{"compound": "Ga4P2AsSb", "space_group": "P3m1", "method": "HSE06", "volume of the conventional unit cell (8 atoms) [Å³]": 184.3}
{"compound": "Ba2ZnO3", "space_group": "Cmc21", "method": "rigid-ion Morse (force field)", "remark": "doubtful", "cell volume V [Å³]": 457.1, "number of atoms in the cell": 24, "volume per atom [Å³]": 19.05}
{"compound": "V2Co2Au", "space_group": "P4/mbm, No. 127", "method": "r²SCAN", "unit cell volume [Å³]": 127.7, "number of formula units Z": 2}
{"compound": "Fe5Ir", "space_group": "C2/m", "method": "HSE06", "conventional cell volume (12 atoms) [Å³]": 153.7}
{"compound": "MoTiS4", "space_group": "P-3m1", "method": "LDA", "cell volume V (Z = 2) [Å³]": 208.1}
{"compound": "Mn3InN", "space_group": "Pm-3m, No. 221", "method": "SCAN", "remark": "doubtful", "unit cell volume (5 atoms) [Å³]": 65.13, "volume per atom [Å³]": 13.03}
{"compound": "FePTe", "space_group": "P2_1/c, No. 14", "method": "HSEsol", "volume of the unit cell [Å³]": 189.6, "number of atoms in the cell": 12, "volume per atom [Å³]": 15.80}
{"compound": "Ta3V2", "space_group": "I4/mmm, No. 139", "method": "LDA", "unit cell volume (10 atoms) [Å³]": 154.3}
{"compound": "BePb4S5", "space_group": "Immm", "method": "GGA-PBEsol", "cell volume [Å³]": 458.5, "number of formula units Z": 2}
{"compound": "4H-ZnSe", "space_group": "P63mc", "method": "Stillinger-Weber (force field)", "unit cell volume [Å³]": 182.2, "number of atoms in the cell": 8}
{"compound": "BaCaNb2O6", "space_group": "P4/mmm, No. 123", "method": "GGA-PBEsol", "volume of the unit cell [Å³]": 130.5, "number of formula units Z": 1, "volume per atom [Å³]": 13.05}
{"compound": "Cu3Au-type PtNi3", "method": "GGA-PBEsol", "unit-cell volume [Å³]": 46.65, "number of formula units Z": 1, "volume per atom [Å³]": 11.66}